Calculations on monoclinic Ga4Al2P3As3 (space group Pm, no. 6) (+1.2% uniaxial strain along [100]) with LDA yield a calculated E_gap of 1.01 eV. With r2SCAN, we obtain for rhombohedral Ga4BP4Sb (space group R3m, no. 160) (at 3 GPa) a unit cell dimension a of 3.783 Å, a cell parameter along the c axis of 46.99 Å, a ρ_calc of 4.579 g/cc and a mean NN distance of 2.298 Å.